Task: estimate the Slack's formula on r²SCAN+rVV10's elastic constants result for InGeTe [R-3m, #166].
Answer: lattice thermal conductivity at 300 K by Slack's formula 3.5 W/(m K)